PtInAl (space group Cmce) by r2SCAN meta-GGA → magnetic moment per atom 0.00 μB per atom
monoclinic wolframite NbScO4 by GGA-PBEsol → magnetic moment per atom 0.00 μB per atom
BeFe2(TeO3)4 (space group I-42d) by r2SCAN+U → magnetic moment per atom 0.00 μB per atom
PtC2N2 (space group Cm, monoclinic) by r2SCAN meta-GGA → magnetic moment per atom 0.00 μB per atom
Cr2SeS2 (space group C2/m, monoclinic) by r2SCAN+rVV10 → magnetic moment per atom 0.00 μB per atom
InRbH4 (space group F-43m, cubic) by r2SCAN meta-GGA → magnetic moment per atom 0.00 μB per atom
NiZrGeSi2 (space group Cmmm, orthorhombic) by GGA-PBE → magnetic moment per atom 0.00 μB per atom
rock-salt ScBi (space group Fm-3m) by r2SCAN+rVV10 → magnetic moment per atom 0.00 μB per atom